{"formula": "Hg2WO4", "sg": "C2/c", "xc": "r2SCAN", "magnetic moment [μB/formula unit]": 0.00}
{"formula": "SbTe", "sg": "Fm-3m", "xc": "r²SCAN+rVV10", "total magnetic moment [μB/formula unit]": 0.00}